Computed values

## orthorhombic Y2Se2S (space group Immm, orthorhombic), (010) face, terminated by Y2Se2S over Y2Se2S
r2SCAN+rVV10 results
γ_surf: 0.6 J m-2

## orthorhombic WCrB (space group Immm, orthorhombic), neutral W antisite on the Cr site, 30-atom cell
HSE06 hybrid DFT results
N(E) within ~0.4 eV of EF: 0.371 states/eV per atom

## KNaIn2Br4 (space group P2/m)
HSE06 hybrid DFT results
computed band gap Eg: 3.0 eV

## trigonal InGeSe3 (space group P-31m, trigonal), hole transport
HSE06 with spin–orbit coupling results
thermoelectric power (TEP) at 300 K with doping of 1e+18 per cubic centimetre: 602 uV/K
thermoelectric power (TEP) at 300 K with doping of 1e+19 per cubic centimetre: 404 uV/K
thermoelectric power (TEP) at 300 K with doping of 1e+20 per cubic centimetre: 208 uV/K
thermoelectric power (TEP) at 300 K with doping of 1e+21 per cubic centimetre: 53 uV/K